Calculations on HfTi<sub>2</sub>SiO<sub>8</sub> (C2/m) with DFT-PBE yield a unit cell volume (24 atoms) of 250.5 Å³.

Calculations on Ba<sub>2</sub>SmInSe<sub>5</sub> (Cmc2<sub>1</sub>) with r²SCAN+rVV10 yield a unit cell volume of 1084 Å³ and a number of formula units Z of 4.

With DFT-r2SCAN, we obtain for Mg<sub>5</sub>AgIn<sub>8</sub> (I-4) a unit cell volume (Z = 2) of 670.6 Å³.

With r²SCANh, we obtain for rhombohedral perovskite LaAlO<sub>3</sub> a unit cell volume (hexagonal axes) of 325.2 Å³ and a number of atoms in the cell of 30.

Calculations on Ba<sub>3</sub>Be<sub>3</sub>As<sub>2</sub>PH<sub>3</sub> (R3) with DFT (LDA) yield a unit cell volume (hexagonal axes, Z = 3) of 614.6 Å³.

Calculations on Fe<sub>14</sub>GaGe (P4/mmm) with DFT-r2SCAN yield a unit cell volume of 194.6 Å³ and a number of atoms in the cell of 16.

Calculations on Pd<sub>2</sub>In<sub>3</sub> (P-3m1) with PET-OMat (a learned potential that was trained on PBE), at its own relaxed structure and not DFT's yield a unit cell volume of 104.1 Å³ and a number of formula units Z of 1.

Calculations on Au<sub>2</sub>Al<sub>2</sub>Se<sub>3</sub>S (Pm) with r²SCAN+D3(BJ) yield a unit cell volume of 196.6 Å³, a number of atoms in the cell of 8 and a volume per atom of 24.57 Å³.

Calculations on HfAuZnIn (F-43m) with PET-OMAD-S (machine-learned potential) yield a unit cell volume (16 atoms) of 291.8 Å³.

With DFT-HSE06, we obtain for AuAsSe<sub>4</sub> (C2/c) a unit cell volume of 688.4 Å³ and a number of atoms in the cell of 24.

Calculations on C<sub>6</sub>H<sub>6</sub>N<sub>2</sub>OS<sub>2</sub> (P2<sub>1</sub>) with r²SCAN+D3(BJ)-ATM yield a unit cell volume (34 atoms) of 385.4 Å³.

With DFT-HSE06, we obtain for CuAgHgSnS<sub>4</sub> (I-4) a unit cell volume of 370.1 Å³, a number of atoms in the cell of 16 and a volume per atom of 23.13 Å³.

With DFT-PBEsol, we obtain for Ba<sub>4</sub>Mg<sub>4</sub>SiGe<sub>3</sub> (Pm) a unit cell volume (12 atoms) of 328.5 Å³.

Calculations on Cu3InS6 (Cmmm) with DFT-PBEsol yield a unit cell volume (Z = 2) of 355.7 Å³.

With DFT-r2SCAN, we obtain for CeCoC<sub>2</sub> (Amm2) a unit cell volume (Z = 2) of 102.0 Å³ and a volume per atom of 12.75 Å³.

Calculations on Al2Mn (Fm-3m) with vdW-DF-cx yield a unit cell volume of 201.0 Å³, a number of formula units Z of 4 and a volume per atom of 16.75 Å³.

Calculations on Ga<sub>2</sub>Sb<sub>2</sub>Se<sub>3</sub>Te<sub>3</sub> (P2/m) with vdW-DF3-opt1 yield a unit cell volume of 267.3 Å³ and a number of formula units Z of 1.

Calculations on HfZrPd4 (F-43m) with DFT-r2SCAN yield a unit cell volume of 410.9 Å³ and a number of formula units Z of 4.

With DFT-r2SCAN, we obtain for Ba<sub>2</sub>Ir<sub>2</sub>SbAs (Pmc2<sub>1</sub>) a unit cell volume (12 atoms) of 324.2 Å³ and a volume per atom of 27.02 Å³.

Calculations on Ge<sub>3</sub>Si (R-3m) with Tersoff (force field) yield a unit cell volume (hexagonal axes) of 526.4 Å³, a number of formula units Z of 6 and a volume per atom of 21.93 Å³.

With DFT-r2SCAN, we obtain for TaNbW<sub>2</sub>Co<sub>6</sub>Ni<sub>6</sub> (Imm2) a unit cell volume (32 atoms) of 370.2 Å³ and a volume per atom of 11.57 Å³.

Calculations on ordered Sn<sub>0.5</sub>Ge<sub>0.5</sub>O<sub>2</sub> (Pmmm) with DFT-HSE06 yield a unit cell volume (12 atoms) of 128.5 Å³.

With DFT-PBEsol, we obtain for InSe (Pnnm) a unit cell volume of 202.9 Å³ and a number of formula units Z of 4.

With DFT (LDA), we obtain for Cu<sub>2</sub>GaScS<sub>4</sub> (I-42m) a unit cell volume (Z = 2) of 300.9 Å³ and a volume per atom of 18.81 Å³.

Calculations on W<sub>2</sub>GeP (P4mm) with SOGGA11 yield a unit cell volume of 60.25 Å³, a number of formula units Z of 1 and a volume per atom of 15.06 Å³.

With DFT-r2SCAN, we obtain for SrLu2HfO6 (R3) a unit cell volume (hexagonal axes, Z = 3) of 414.3 Å³ and a volume per atom of 13.81 Å³.

Calculations on UNi<sub>2</sub>Ge<sub>2</sub> (I4/mmm) with mBEEF yield a unit cell volume (10 atoms) of 155.8 Å³.

With DFT-PBEsol, we obtain for FeTeS (Pmn2<sub>1</sub>) a unit cell volume of 99.55 Å³ and a number of formula units Z of 2.

Calculations on cubic perovskite CsCaBr<sub>3</sub> (Pm-3m) with DFT-r2SCAN yield a unit cell volume (Z = 1) of 186.6 Å³.

With DFT-r2SCAN, we obtain for Hf<sub>3</sub>Zr<sub>4</sub>Co<sub>2</sub> (C2/m) a unit cell volume (18 atoms) of 369.9 Å³.

With DFT-r2SCAN, we obtain for SrAg<sub>2</sub>GeS<sub>4</sub> (I222) a unit cell volume (16 atoms) of 361.9 Å³.

With DFT-HSE06, we obtain for In<sub>4</sub>Al<sub>2</sub>PAs<sub>5</sub> (P3m1) a unit cell volume (12 atoms) of 313.0 Å³.